Formula, Symmetry, Theory, Remark, Result
CrFe5Al2, I4/mmm, rVV10, -, total magnetic moment per formula unit 4.01 μB
Mn₂Ni₃Pt₂, No. 65, r²SCAN, another spin order may be lower, magnetic moment per formula unit 11.07 μB
MgZrSe3, P21/m, r2SCAN+rVV10, -, net magnetic moment 0.00 μB/formula unit
AlNi₂W, No. 221, r²SCAN, the magnetic order is undecided, total spin moment 0.39 μB per formula unit
BaMnO₆SrW, No. 216, PBEsol+U, other calculations of this phase find no net moment, magnetic moment 5.0 μB/formula unit
CaSc2I6, P312, r2SCAN+rVV10, -, net moment 0.00 μB/formula unit
At₂Gd₂Pb, No. 164, r2SCAN+rVV10, -, magnetic moment 0.00 μB/formula unit
OZr₃, No. 65, r²SCAN, -, magnetic moment 0.00 μB/formula unit
La₉O₂₁PoTa₂, No. 1, r2SCANh, -, total spin moment per formula unit 0.00 μB
GaNb₃O₉, No. 51, r²SCAN, -, magnetic moment 0.00 μB/formula unit
K₂Mn(SO₄)₂·2H₂O, No. 2, r2SCAN+U, -, net moment 0.00 μB/formula unit
GeMn₃, No. 221, WC, other calculations of this phase find no net moment, net magnetic moment 5.11 μB per formula unit